DFT results

At the r2SCAN meta-GGA level, tetragonal Tb2Mg intermetallic (I4/mmm, #139) shows a resistivity times mean free path along worst axis of 25.3 ×10⁻¹⁶ Ω m² and a spin polarisation of current of -13 %. At the r2SCAN+rVV10 with HSE06 band edges level, CaZrO3(001) on an YPtSb(110) substrate shows a valence offset (film less substrate) of -4.15 eV and a conduction offset (film less substrate) of 0.84 eV. In experiments on ThMoB4 (Cmmm), the density is 9.05 g/cm³ (X-ray density, X-ray diffraction). According to r2SCAN meta-GGA, ThMoB4 (Cmmm) has a shear modulus of 193 GPa, a Young's modulus of 451 GPa, a Poisson ratio of 0.17, a density of 9.02 g/cm³, a hydrostatic bulk modulus of 226 GPa and a universal anisotropy index of 0.11. At the r2SCAN meta-GGA level, monoclinic Cd2 O1 S1 (Cm, #8) (remark: signs depend on the cell's orientation) shows a piezoelectric stress coefficient (e31) of 0.29 C/m², a piezoelectric stress coefficient (e32) of -0.67 C/m², a piezoelectric stress coefficient (e33) of 0.08 C/m² and a piezoelectric stress coefficient (e35) of -0.39 C/m². At the r2SCAN meta-GGA level, monoclinic Mg5Zn intermetallic (Cm, #8) shows an interband ε2 (3 eV) of 2.8 and an interband ε2 (5 eV) of 0.54. According to r2SCAN meta-GGA, monoclinic TiZn2Al5 intermetallic (C2/m, #12) has a shear modulus of 45.0 GPa, a Young's modulus of 114 GPa, a Poisson ratio of 0.27, a density of 4.11 g/cm³, a hydrostatic bulk modulus of 75.1 GPa and a universal anisotropy index of 3.0. According to r2SCAN with HSE06 band edges, a silicon atom occupying an antimony lattice site in tetragonal Ag1 Cu2 S4 Sb1 (I-42m, #121) (optimal growth conditions for forming the defect) (remark: further charges may be stable) has a formation energy with Fermi level in mid gap of 0.24 eV. Experimentally, PbNbS3 (tetragonal) has a band gap of 0 eV (a metal, no gap). According to HISS, cubic PbNbS3 (lead niobium sulfide) (Pm-3m, #221) has a calculated band gap of 0.0 eV. At the r2SCAN+D3(BJ) level, triclinic C11H13ClN2O (P-1, #2) shows a calculated band gap of 3.3 eV. At the r2SCAN meta-GGA level, cubic BaFeAl3 intermetallic (Pm-3m, #221) shows a reflectance (450 nm) of 45 %, a reflectance (550 nm) of 53 %, a reflectance (633 nm) of 46 % and a reflectance (650 nm) of 45 %. At the r2SCAN+rVV10 level, monoclinic MgHgSe2 (magnesium mercury selenide) (Cm, #8) (T = 300 K) shows a lattice thermal conductivity of 0.77 W/(m K), an isotopically pure lattice thermal conductivity of 0.78 W/(m K), a lattice thermal conductivity in 100 nm grains of 0.63 W/(m K), a lattice thermal diffusivity of 0.54 mm²/s, an isochoric heat capacity of 1.43 MJ/(m³ K) and a heat capacity weighted anharmonic linewidth percent of frequency of 6.0. According to HSE06 with spin–orbit coupling, electrons in the conduction band of rhombohedral Ge1 Sb2 Se4 (R3m, #160) has a highest power factor over relaxation time (with a coefficient of at least 100 microvolt per K, 300 K) of 1.6 ×10¹⁰ W/(m K² s) and a highest power factor over relaxation time (with a coefficient of at least 100 microvolt per K, 600 K) of 32 ×10¹⁰ W/(m K² s).